Simulation summary

Compound; Symmetry; Theory; Result
La-Sc-Ga compound LaSc4Ga5; P4/mmm; r²SCAN; "La 5d orbital occupancy per atom 2.3; normalized first moment of the occupied La 5d projected density of states about EF -2.05 eV; La 4f orbital occupancy per atom 0.2; normalized first moment of the occupied La 4f projected density of states about EF -1.09 eV; Sc 3d orbital occupancy per atom 1.9; normalized first moment of the occupied Sc 3d projected density of states about EF -1.95 eV"
Ge1 La2 N1; Cmcm; r²SCAN; "La 5d orbital occupancy per atom 1.9; normalized first moment of the occupied La 5d projected density of states about EF -2.22 eV; La 4f orbital occupancy per atom 0.2; normalized first moment of the occupied La 4f projected density of states about EF -2.23 eV; Ge 4s orbital occupancy per atom 1.3; normalized first moment of the occupied Ge 4s projected density of states about EF -8.53 eV"
Sc4Ag3Ga2; C2/m; r²SCAN; "Ga 4p orbital occupancy per atom 2.9; normalized first moment of the occupied Ga 4p projected density of states about EF -2.29 eV"
Rb2PdI2Cl4; I4/mmm; r2SCAN+rVV10; "Cl 3p orbital occupancy per atom 5.5; chlorine 3p band centre (filled states only, valence band top at zero) -2.44 eV"
C7H4Cl5FOTi; P21/c; r2SCAN+rVV10; "O 2p orbital occupancy per atom 4.6; oxygen 2p band centre (filled states only, valence band top at zero) -4.65 eV; Cl 3p orbital occupancy per atom 5.3; chlorine 3p band centre (filled states only, valence band top at zero) -2.04 eV; F 2p orbital occupancy per atom 5.3; fluorine 2p band centre (filled states only, valence band top at zero) -5.34 eV"
In5IBr4; C2/m; r2SCAN+rVV10; "In 5s orbital occupancy per atom 1.8; indium 5s band centre (filled states only, valence band top at zero) -3.47 eV; In 5p orbital occupancy per atom 1.0; I 5p orbital occupancy per atom 5.2; iodine 5p band centre (filled states only, valence band top at zero) -2.65 eV; Br 4p orbital occupancy per atom 5.3"
Ba2SiTe2Se2; P21/m; r2SCAN+rVV10; "Ba 5p orbital occupancy per atom 6.0; barium 5p band centre (filled states only, valence band top at zero) -12.88 eV; Si 3p orbital occupancy per atom 2.4; Te 5s orbital occupancy per atom 1.8; tellurium 5s band centre (filled states only, valence band top at zero) -10.27 eV; Te 5p orbital occupancy per atom 4.9"
Ba-Sr-Pd compound BaSr3Pd; Cmmm; r2SCAN+rVV10; "Ba 5p orbital occupancy per atom 6.0; normalized first moment of the occupied Ba 5p projected density of states about EF -14.51 eV; Pd 4d orbital occupancy per atom 9.7; normalized first moment of the occupied Pd 4d projected density of states about EF -3.04 eV"
C11H9N5S; P-1; r2SCAN+rVV10; "C 2p orbital occupancy per atom 2.6; carbon 2p band centre (filled states only, valence band top at zero) -5.64 eV; H 1s orbital occupancy per atom 0.6; hydrogen 1s band centre (filled states only, valence band top at zero) -6.42 eV; N 2p orbital occupancy per atom 3.3; nitrogen 2p band centre (filled states only, valence band top at zero) -5.25 eV"
chromium cobalt aluminum boride CrCoAlB2; Amm2; r²SCAN; "Cr 3d orbital occupancy per atom 5.3; normalized first moment of the occupied Cr 3d projected density of states about EF -2.55 eV; Co 3d orbital occupancy per atom 7.9; normalized first moment of the occupied Co 3d projected density of states about EF -2.40 eV; Al 3p orbital occupancy per atom 2.1; normalized first moment of the occupied Al 3p projected density of states about EF -4.58 eV"
Li2BaSb2; I4/mmm; r2SCAN+rVV10; "Ba 5p orbital occupancy per atom 6.0; barium 5p band centre (filled states only, valence band top at zero) -14.07 eV; Sb 5s orbital occupancy per atom 1.7; antimony 5s band centre (filled states only, valence band top at zero) -9.17 eV; Sb 5p orbital occupancy per atom 4.4; antimony 5p band centre (filled states only, valence band top at zero) -2.32 eV"
Pd-Pt-Au compound Pd3PtAu12; P4/mmm; r²SCAN; "Pd 4d orbital occupancy per atom 9.5; normalized first moment of the occupied Pd 4d projected density of states about EF -2.02 eV; Pt 5d orbital occupancy per atom 9.3; normalized first moment of the occupied Pt 5d projected density of states about EF -2.23 eV; Au 5d orbital occupancy per atom 9.7; normalized first moment of the occupied Au 5d projected density of states about EF -4.10 eV"
Cs2TaNiS4; Fddd; r2SCAN+rVV10; "Cs 5p orbital occupancy per atom 6.0; cesium 5p band centre (filled states only, valence band top at zero) -8.67 eV; Ni 3d orbital occupancy per atom 8.7; nickel 3d band centre (filled states only, valence band top at zero) -1.75 eV; Ta 5d orbital occupancy per atom 3.8; S 3p orbital occupancy per atom 4.8"
Rb2CmO3; C2/m; r²SCAN; "Rb 4p orbital occupancy per atom 5.9; normalized first moment of the occupied Rb 4p projected density of states about EF -10.75 eV; per-atom curium 6d orbital population (occupied states) 1.4; Cm 6d band centre vs. EF (occupied states) -2.81 eV; per-atom curium 5f orbital population (occupied states) 6.9; Cm 5f band centre vs. EF (occupied states) -1.98 eV"
thallium calcium lanthanum chloride TlCaLaCl6; P-31c; r2SCAN+rVV10; "Cl 3p orbital occupancy per atom 5.5; chlorine 3p band centre (filled states only, valence band top at zero) -1.83 eV"
niobium vanadium antimonide NbV5Sb2; P-4m2; r²SCAN; "Nb 4d orbital occupancy per atom 4.6; normalized first moment of the occupied Nb 4d projected density of states about EF -2.19 eV; V 3d orbital occupancy per atom 4.1; normalized first moment of the occupied V 3d projected density of states about EF -1.43 eV; Sb 5s orbital occupancy per atom 1.4; normalized first moment of the occupied Sb 5s projected density of states about EF -10.84 eV"
Zr3BTe; Cmcm; r²SCAN; "Te 5p orbital occupancy per atom 4.2; normalized first moment of the occupied Te 5p projected density of states about EF -4.82 eV"
nickel palladium oxide NiPdO3; C2/c; r2SCAN+U; "Ni 3d orbital occupancy per atom 8.1; nickel 3d band centre (filled states only, valence band top at zero) -3.45 eV; Pd 4d orbital occupancy per atom 7.9; palladium 4d band centre (filled states only, valence band top at zero) -4.23 eV; O 2p orbital occupancy per atom 5.0; oxygen 2p band centre (filled states only, valence band top at zero) -3.87 eV"
GdNiBC; P4/nmm; r²SCAN; "Gd 5d orbital occupancy per atom 1.9; Gd 4f orbital occupancy per atom 7.0; normalized first moment of the occupied Gd 4f projected density of states about EF -4.30 eV; Ni 3d orbital occupancy per atom 8.8; normalized first moment of the occupied Ni 3d projected density of states about EF -2.27 eV; B 2p orbital occupancy per atom 2.6"
Sr3Ga2SbO9; P-3m1; r²SCAN; "Sb 5p orbital occupancy per atom 1.1; normalized first moment of the occupied Sb 5p projected density of states about EF -4.78 eV; O 2p orbital occupancy per atom 5.1; normalized first moment of the occupied O 2p projected density of states about EF -2.03 eV"
C11H10N2O4; P-1; r2SCAN+rVV10; "N 2p orbital occupancy per atom 3.6; nitrogen 2p band centre (filled states only, valence band top at zero) -6.50 eV"
I3 La4 Si4; C2/m; r2SCAN+rVV10; "La 5d orbital occupancy per atom 2.2; normalized first moment of the occupied La 5d projected density of states about EF -2.83 eV; La 4f orbital occupancy per atom 0.2; normalized first moment of the occupied La 4f projected density of states about EF -2.12 eV; Si 3p orbital occupancy per atom 2.8; normalized first moment of the occupied Si 3p projected density of states about EF -3.23 eV"
Li6Y(BO3)3 (LYB); P21/c; r²SCAN; "Y 4d orbital occupancy per atom 1.1; yttrium 4d band centre (filled states only, valence band top at zero) -3.04 eV; B 2p orbital occupancy per atom 1.1; boron 2p band centre (filled states only, valence band top at zero) -4.20 eV; O 2p orbital occupancy per atom 5.1; oxygen 2p band centre (filled states only, valence band top at zero) -2.51 eV"
C20H22CuO4; P-1; r2SCAN+rVV10; "Cu 3d orbital occupancy per atom 9.2; copper 3d band centre (filled states only, valence band top at zero) -2.39 eV; H 1s orbital occupancy per atom 0.7; hydrogen 1s band centre (filled states only, valence band top at zero) -5.30 eV; C 2p orbital occupancy per atom 2.8; carbon 2p band centre (filled states only, valence band top at zero) -5.26 eV"
lanthanum indium oxide La3InO3; C2/m; r²SCAN; "In 5p orbital occupancy per atom 2.3; normalized first moment of the occupied In 5p projected density of states about EF -0.74 eV; O 2p orbital occupancy per atom 4.7; normalized first moment of the occupied O 2p projected density of states about EF -4.73 eV"
Br6 Ca1 Ge1 Li2; C2/c; r2SCAN+rVV10; "Ge 4s orbital occupancy per atom 1.9; germanium 4s band centre (filled states only, valence band top at zero) -5.82 eV; Ge 4p orbital occupancy per atom 1.6; Br 4p orbital occupancy per atom 5.6; bromine 4p band centre (filled states only, valence band top at zero) -1.99 eV"
CaLaCuS3; Pnma; r²SCAN; "La 5d orbital occupancy per atom 1.8; La 4f orbital occupancy per atom 0.2; lanthanum 4f band centre (filled states only, valence band top at zero) -1.65 eV; Cu 3d orbital occupancy per atom 9.7; copper 3d band centre (filled states only, valence band top at zero) -1.73 eV; S 3p orbital occupancy per atom 5.0"
lithium scandium neptunium sulfide Li4ScNp3S8; R-3m; r²SCAN; "Sc 3d orbital occupancy per atom 1.6; Np 6d orbital occupancy per atom 2.0; Np 5f orbital occupancy per atom 4.2; normalized first moment of the occupied Np 5f projected density of states about EF -0.98 eV; S 3p orbital occupancy per atom 4.8; normalized first moment of the occupied S 3p projected density of states about EF -3.74 eV"
C1 Sb2 Sc1 Y3; Immm; r²SCAN; "Y 4d orbital occupancy per atom 2.1; Sc 3d orbital occupancy per atom 1.8; normalized first moment of the occupied Sc 3d projected density of states about EF -2.40 eV; C 2p orbital occupancy per atom 3.4; normalized first moment of the occupied C 2p projected density of states about EF -2.73 eV; Sb 5s orbital occupancy per atom 1.5"
Ti-Nb-Ir compound Ti3NbIr; P-1; r²SCAN; "Ti 3d orbital occupancy per atom 2.9; normalized first moment of the occupied Ti 3d projected density of states about EF -1.57 eV; Nb 4d orbital occupancy per atom 4.4; normalized first moment of the occupied Nb 4d projected density of states about EF -2.03 eV; Ir 5d orbital occupancy per atom 7.9; normalized first moment of the occupied Ir 5d projected density of states about EF -3.71 eV"
LaAg3; P63/mmc; r²SCAN; "La 5d orbital occupancy per atom 2.2; normalized first moment of the occupied La 5d projected density of states about EF -1.94 eV; La 4f orbital occupancy per atom 0.1; normalized first moment of the occupied La 4f projected density of states about EF -2.19 eV; Ag 4d orbital occupancy per atom 9.8; normalized first moment of the occupied Ag 4d projected density of states about EF -4.90 eV"
Cs1 F7 Sb2; C2/c; r²SCAN; "F 2p orbital occupancy per atom 5.6; fluorine 2p band centre (filled states only, valence band top at zero) -3.08 eV"